Calculated properties

RaCuFeCmO$_{5}$ (space group P4mm)
functional: r2SCAN+U
enthalpy of formation: -2.35 eV/atom

(20$\bar{2}$1) LaCo$_{3}$Ga$_{2}$ surface (space group P6/mmm), a half-occupied layer of Ga termination above 2 Co
functional: r²SCAN
isotropic surface stress f (tensile positive): 2.0 N/m

BaTe$_{4}$O$_{9}$ (space group C2/c), Sb$_\text{Te}$ defect, site 8f at 0.2 0.02 0.45, in the growth that favours it most
functional: r2SCAN with HSE06 band edges
remark: further charges may be stable
midgap formation energy: 0.74 eV

CaMg$_{14}$VO$_{16}$ (space group Pmmm)
functional: HSE06
size of the largest magnetic moment inside any vanadium atomic sphere: 2.15 μ_B

LaNiNpO$_{6}$ (space group P$\bar{3}$1c)
functional: r2SCAN+U shifted to the HSE06 gap
calculated absorption threshold measured from the band-gap energy: 0.03 eV
lowest photon energy with direct absorption coefficient α$_{dir}$ ≥ 10 μm⁻¹: 3.43 eV
direct contribution to the absorption coefficient at 589 nm: 0.00 per μm
ideal solar cell efficiency η (thickness L = 0.5 μm, direct absorption): 6.6 %

P-3m1 La2O3(0001) on R-3m MgCN2(01-12)
functional: r2SCAN+rVV10 with HSE06 band edges
valence band discontinuity ΔE$_{v}$ (positive if higher in La$_{2}$O$_{3}$): -0.90 eV
conduction band discontinuity ΔE$_{c}$ (positive if higher in La$_{2}$O$_{3}$): -0.65 eV

BaNiIn$_{4}$ (space group Cmcm)
functional: r²SCAN
shear elastic modulus: 31.4 GPa
Young modulus: 78.1 GPa
negative ratio of transverse to axial strain: 0.24
ρ$_{calc}$: 7.28 g/cc
incompressibility K: 50.4 GPa
universal anisotropy factor A$_{U}$: 0.23

Ba8Bi4O17 (space group P1), holes
functional: HSE06 + spin-orbit coupling
maximum power factor divided by relaxation time at room temperature: 4.3 ×10¹⁰ W/(m K² s)
maximum power factor divided by relaxation time at 600 K: 7.9 ×10¹⁰ W/(m K² s)
maximum power factor divided by relaxation time at 900 K: 11 ×10¹⁰ W/(m K² s)

Ba2Au (space group P-3m1)
functional: r²SCAN
room-temperature resistivity: 35.4 micro-ohm cm

Pb$_{3}$ZrTi$_{2}$O$_{9}$ (space group Pm), +2.4% uniaxial strain along [001], other dimensions held
functional: PET-MAD-S 1.6 (machine-learned potential)
energy difference ΔE with respect to the unstrained lattice: 3.948 meV atom⁻¹
uniaxial stress (tension positive): 3.352 GPa

BaSr4O5 (space group C2/m), Sr 3d core level, reference: strontium, in space group 225
functional: r²SCAN
core-level-to-VBM binding energy difference: 131.06 eV
ΔBE: -3.14 eV
core-level shift excluding final-state screening: -4.75 eV
final-state contribution to the CLS: 1.61 eV

ScInZr$_{2}$B$_{4}$ (space group Cmmm)
functional: r²SCAN
ρ$_{calc}$: 5.405 g/cc
mean NN distance: 2.412 Å
unit-cell parameter a: 6.719 Å
b-axis lattice constant: 9.735 Å
unit-cell parameter c: 3.621 Å
average B-site bond length (6 nearest neighbors): 2.458 Å

CdZn$_{2}$Se$_{3}$ (space group P3m1)
functional: HISS
atomic volume: 24.5 Å³/atom

amorphous As22Si16Se62
functional: r2SCAN+rVV10
remark: a learned potential made the glass
volumetric mass density: 3.825 g/cc
Young modulus: 13.454 GPa
⟨CN⟩: 2.543
mean bond distance: 2.359 Å
energy of formation ΔE$_{f}$: -0.223 eV/atom

In$_{2}$Ga$_{4}$AlSb$_{7}$ (space group R3m)
functional: PET-OMAD-S (machine-learned potential)
atomic volume: 30.3 Å³/atom

Ni4IrPd3 (space group I4/mmm)
functional: r²SCAN
atomic volume: 12.9 Å³/atom

CaMgAgGe$_{2}$ (space group I$\bar{4}$m2)
functional: r²SCAN
CIE 1976 lightness: 73
CIELAB a* (+ red, − green): 0.00
CIELAB yellow-blue coordinate b*: -2
CIELAB chroma C*: 2

Ba$_{4}$Ir$_{3}$O$_{10}$ (space group Cmce)
functional: r²SCAN
plasma frequency ω$_{p}$: 0.38 eV
root-mean-square Fermi velocity: 1.48 ×10⁵ m/s
product of electrical resistivity ρ and carrier mean free path λ: 570 ×10⁻¹⁶ Ω m²
minimum plasma frequency: 0.05 eV
maximum Drude plasma frequency: 0.60 eV
resistivity scaling figure of merit ρλ for the best axis: 244 ×10⁻¹⁶ Ω m²

BaCaSn (space group Pnma)
functional: r2SCANh
net spin moment: 0.00 μB/atom

Ti$_{2}$MoGe (space group P4/mmm)
functional: r²SCAN
mean Bader basin volume V$_{Bader}$ of Ti: 10.7 Å³
mean Bader basin volume V$_{Bader}$ of Mo: 20.6 Å³
mean Bader basin volume V$_{Bader}$ of Ge: 20.4 Å³

Sr3Mg2Ag4 (space group C2/m)
functional: r²SCAN
daylight transmission at 10 nm thickness: 47 %
hyperbolic spectral bandwidth Δ(ħω): 0.00 eV
average interband contribution to Im(ε) in the 800–2500 nm range: 33

Zr$_{3}$Ni$_{2}$ (space group Immm)
functional: r²SCAN
density of states at the Fermi energy: 0.86 per eV per atom

BaSr$_{2}$MgSi$_{2}$O$_{8}$ (space group P$\bar{3}$m1), Co$_\text{Mg}$ defect
functional: r2SCAN with HSE06 band edges
remark: further charges may be stable
E$_{ZPL}$ (hole capture, initial charge -1): 4.58 eV
relaxation energy for hole capture in charge state -1: 1.15 eV
mean phonon energy of the q → q + 1 hole-capture transition with q = -1: 67 meV
lower bound to the Huang-Rhys S factor for hole capture at a centre in charge state -1: 17.1
classical barrier ΔE$_{b}$ for non-radiative hole capture in the -1 charge state: 2.56 eV
PL peak position for radiative hole capture by the -1 charge state: 3.43 eV

La$_{3}$Ag$_{2}$Sn (space group Cmmm)
functional: r²SCAN
normalized volume derivative of the magnetic moment, (V/M)(dM/dV): 0.82
incompressibility K: 49.5 GPa

CsScMo2O8 (space group P-3m1), Mo on Sc's site
functional: r2SCAN with HSE06 band edges
remark: further charges may be stable
PL band width W(300 K) for electron capture by the +2 state: 0.62 eV

SrMoO$_{3}$ (strontium molybdate(IV)) (space group P4/mmm)
functional: r2SCAN+U
enthalpy of formation: -2.61 eV/atom
observed: SrMoO3 (Pm-3m): formation enthalpy = -2.65 eV/atom (298 K)

amorphous 45.9SiO$_{2}$-36.5TiO$_{2}$-17.6Nb$_{2}$O$_{5}$ (mol%)
functional: r2SCAN+rVV10
remark: a learned potential made the glass; this method failed its lab check; its conductivities tend to be low
100 K thermal conductivity by the Allen-Feldman (AF) method: 0.426 W/(m K)
150 K thermal conductivity by the Allen-Feldman (AF) method: 0.578 W/(m K)
200 K thermal conductivity by the Allen-Feldman (AF) method: 0.685 W/(m K)
250 K thermal conductivity by the Allen-Feldman (AF) method: 0.764 W/(m K)
400 K thermal conductivity by the Allen-Feldman (AF) method: 0.905 W/(m K)
500 K thermal conductivity by the Allen-Feldman (AF) method: 0.955 W/(m K)

Sr$_{7}$Zr(BO$_{3}$)$_{6}$ (space group R$\bar{3}$), holes
functional: r2SCAN + spin-orbit coupling
remark: The holes are so heavy that they may hop rather than move in bands, which the calculation assumes
maximum power factor divided by relaxation time at room temperature: 7.3 ×10¹⁰ W/(m K² s)
maximum power factor divided by relaxation time at 600 K: 7.9 ×10¹⁰ W/(m K² s)
maximum power factor divided by relaxation time at 900 K: 7.7 ×10¹⁰ W/(m K² s)

CrCo$_{2}$ (space group P6$_{3}$/mmc)
functional: LDA
lowest Γ-point phonon frequency excluding acoustic modes (imaginary reported as negative): 88.35 1/cm

Ag2GeO3 (space group P212121), Ag vacancy, site 4a at 0.02 0.1 0.27
functional: r2SCAN with HSE06 band edges
unpaired electron number in the q = 0 state: 1
unpaired electron number in the q = -1 state: 0.00

BaAg$_{2}$TiF$_{8}$ (space group P2/m), +1.5% biaxial strain in the (100) plane
functional: PBEsol
lowest Γ-point phonon frequency excluding acoustic modes (imaginary reported as negative): 39.37 1/cm
orientationally averaged electronic relative permittivity ε$_{r}$,∞: 2.973
polarization-averaged long-wavelength refractive index: 1.724

C$_{14}$H$_{12}$O$_{8}$S$_{4}$ (space group P$\bar{1}$)
functional: r2SCAN+rVV10
mean Bader basin volume V$_{Bader}$ of C: 8.1 Å³
mean Bader basin volume V$_{Bader}$ of H: 6.2 Å³
mean Bader basin volume V$_{Bader}$ of O: 15.7 Å³
mean Bader basin volume V$_{Bader}$ of S: 24.2 Å³